DFT results

| Compound | Space group | Method | Result |
|---|---|---|---|
| Sc3ZrP4 (scandium zirconium phosphide) | Cmmm, #65 | r²SCAN | unscreened Drude plasma energy 4.26 eV; ħω of the lowest plasmon 18.01 eV; percentage of solar radiation absorbed by an opaque slab 57 %; fraction of daylight transmitted by a 10-nm-thick film 33 %; hyperbolic window width 0.00 eV; average interband ε₂ between 800 and 2500 nm 7.1 |
| Pd5PtAs (palladium platinum arsenide) | P4/mmm, #123 | r²SCAN | unscreened Drude plasma energy 5.11 eV; unscreened plasma energy (minimum over polarisation directions) 4.41 eV; ħω of the lowest plasmon 21.66 eV; Q_LSP (−ε′/ε″) at 633 nm 0.34; percentage of solar radiation absorbed by an opaque slab 34 %; fraction of daylight transmitted by a 10-nm-thick film 25 % |
| Bi2Te3-type In2Te3 | - | r²SCAN+rVV10 | unscreened Drude plasma energy 2.39 eV; unscreened plasma energy (minimum over polarisation directions) 2.07 eV; ħω of the lowest plasmon 14.83 eV; percentage of solar radiation absorbed by an opaque slab 57 %; fraction of daylight transmitted by a 10-nm-thick film 29 %; hyperbolic window width 0.00 eV |
| NbIr5Al4 intermetallic | P4/mmm, #123 | r²SCAN | unscreened Drude plasma energy 5.35 eV; unscreened plasma energy (minimum over polarisation directions) 5.08 eV; percentage of solar radiation absorbed by an opaque slab 47 %; fraction of daylight transmitted by a 10-nm-thick film 28 %; hyperbolic window width 0.00 eV; average interband ε₂ between 800 and 2500 nm 16 |
| Sr3In4Bi4 intermetallic | Immm, #71 | r²SCAN+rVV10 | unscreened Drude plasma energy 3.19 eV; unscreened plasma energy (minimum over polarisation directions) 2.46 eV; ħω of the lowest plasmon 11.40 eV; percentage of solar radiation absorbed by an opaque slab 44 %; fraction of daylight transmitted by a 10-nm-thick film 21 %; hyperbolic window width 0.00 eV |
| Pt5Zn2Ga intermetallic | Pbam, #55 | r²SCAN | unscreened Drude plasma energy 3.87 eV; unscreened plasma energy (minimum over polarisation directions) 3.54 eV; Q_LSP (−ε′/ε″) at 633 nm 0.49; percentage of solar radiation absorbed by an opaque slab 35 %; fraction of daylight transmitted by a 10-nm-thick film 18 %; hyperbolic window width 0.00 eV |
| AgMg2GeTe4 | I-42m, #121 | r²SCAN+rVV10 | unscreened Drude plasma energy 1.68 eV; unscreened plasma energy (minimum over polarisation directions) 1.18 eV; ħω of the lowest plasmon 0.60 eV; interband threshold energy Eib 1.09 eV; width Δ(ħω) of the transparency band above the plasmon 0.49 eV; percentage of solar radiation absorbed by an opaque slab 74 % |
| Y2Ru3IrGe4 | P-4m2 | r²SCAN | unscreened Drude plasma energy 4.25 eV; unscreened plasma energy (minimum over polarisation directions) 3.61 eV; ħω of the lowest plasmon 17.87 eV; percentage of solar radiation absorbed by an opaque slab 50 %; fraction of daylight transmitted by a 10-nm-thick film 28 %; hyperbolic window width 0.00 eV |
| YRhAs (yttrium rhodium arsenide) | Pnma, #62 | r²SCAN | unscreened Drude plasma energy 2.77 eV; unscreened plasma energy (minimum over polarisation directions) 2.01 eV; ħω of the lowest plasmon 17.97 eV; percentage of solar radiation absorbed by an opaque slab 54 %; fraction of daylight transmitted by a 10-nm-thick film 29 %; hyperbolic window width 0.00 eV |
| DyP (dysprosium phosphide) | Fm-3m, #225 | r²SCAN | unscreened Drude plasma energy 2.02 eV; ħω of the lowest plasmon 11.43 eV; percentage of solar radiation absorbed by an opaque slab 63 %; fraction of daylight transmitted by a 10-nm-thick film 42 %; average interband ε₂ between 800 and 2500 nm 7.8 |
| SrMg2Zn3 intermetallic | Cmcm, #63 | r²SCAN | unscreened Drude plasma energy 4.20 eV; unscreened plasma energy (minimum over polarisation directions) 3.92 eV; ħω of the lowest plasmon 10.92 eV; Q_LSP (−ε′/ε″) at 633 nm 0.65; percentage of solar radiation absorbed by an opaque slab 28 %; fraction of daylight transmitted by a 10-nm-thick film 22 % |
| Hf10Ga6N | P-31m | r²SCAN | unscreened Drude plasma energy 2.55 eV; unscreened plasma energy (minimum over polarisation directions) 2.13 eV; ħω of the lowest plasmon 16.55 eV; percentage of solar radiation absorbed by an opaque slab 49 %; fraction of daylight transmitted by a 10-nm-thick film 27 %; hyperbolic window width 0.00 eV |